r2SCAN with HSE06 band edges gives praseodymium at the sodium position (PrNa) in Rb₂Na₃ReO₆ (C2/m) (4h site at (0, 0.17, 0.5)) (remark: further charges may be stable) a spectral width of the emission at T = 300 K (h⁺ capture, initial q = +1) of 0.65 eV.
r²SCAN predicts that Sr₃Pd₄Sn₄ (C2/m) has a maximum ρλ over the transport axes of 53.8 ×10⁻¹⁶ Ω m².
r²SCAN predicts that CdHgS₂ (I4̄2d) (biaxially strained by +1% in the (100) plane) has a softest optical mode frequency at q = 0 (negative if unstable) of 28.41 cm⁻¹.
r2SCAN+rVV10 gives the (100) surface of Hg4TeS3 (Pmn21) (ending in Hg2TeS over Hg2S2 and, on the other side, ending in Hg2S2 over Hg2TeS) a mean specific surface energy of 0.25 J m-2 and an average tensile surface stress (τ11 + τ22)/2 of 0.1 N/m.
r2SCAN+rVV10 with HSE06 band edges gives triclinic Ca₂V₂O₇(101) deposited on orthorhombic ZnSiN₂(010) a VBM of Ca₂V₂O₇ relative to ZnSiN₂ of -0.684 eV and a CBM of Ca₂V₂O₇ relative to ZnSiN₂ of -1.05 eV.
r2SCAN+rVV10 with HSE06 band edges predicts that F-43m InP(110) on F-43m BAs(110) has a VBM of InP relative to BAs of -0.89 eV and a CBM of InP relative to BAs of -1.26 eV.
r²SCAN predicts that Ba2RhOF6 (Cc) has an energy above the convex hull of 3 meV atom⁻¹, a cohesive energy Ec of 4.89 eV/atom and a crystallographic density Dx of 5.48 g/cc.
HSE06 gives CuAgGa₂Br₈ (C2) (under 4.5 GPa pressure) a calculated direct band gap of 3.457 eV.
r²SCAN gives Nb7As4 (C2/m) a calculated band gap Eg of 0.00 eV.
r²SCAN gives Sc₃TiNi₄ (P4/mmm) an EFG Vzz (Ti) of 2.45 ×10²¹ V/m², a Ti quadrupolar asymmetry parameter ηQ of 0.00, a magnitude of the Ti quadrupole coupling constant of 14.6 MHz and a highest zero-field quadrupole resonance frequency of the Ti nuclei of 3.14 MHz.
r²SCAN predicts that Ba₂MgAu (P3m1) has a mean atomic volume of 44.0 Å³ per atom.
r2SCAN with HSE06's shift predicts that amorphous Hf59Al41 oxynitride with 24% N (remark: a learned potential made the glass) has a calculated optical gap E_opt from Tauc extrapolation of 4.049 eV and an index of refraction at 633 nm of 2.109.
r²SCAN gives Ca₃Cu₆Ga₂ (Im3̄m) a lightness (L*) of 80, a redness (a*) of 1, a color parameter b* of 9 and a colour coordinate C* (CIELAB) of 9.
r²SCAN gives B20 ruthenium monosilicide (temperature: 600 K) a cutoff frequency for 50% of the phonon heat transport of 83 cm⁻¹ and a cutoff frequency for 90% of the phonon heat transport of 211 cm⁻¹.
r²SCAN gives Y3Mg2RhIr2Zn (Amm2) an EFG Vzz (Mg) of -0.86 ×10²¹ V/m², a Mg quadrupolar asymmetry parameter ηQ of 0.01, a magnitude of the Mg quadrupole coupling constant of 4.14 MHz, a highest zero-field quadrupole resonance frequency of the Mg nuclei of 1.24 MHz, an EFG Vzz (Rh) of 4.99 ×10²¹ V/m² and a Rh quadrupolar asymmetry parameter ηQ of 0.46.
r²SCAN gives Sr2Pd3AuSn4 (P-4m2) a ratio of absorption cross-section to particle volume for a small sphere suspended in water at wavelengths of 400 to 700 nm of 35 μm²/μm³ and a ratio of absorption cross-section to particle volume for a small sphere suspended in water at wavelengths of 700 to 1350 nm of 4.9 μm²/μm³.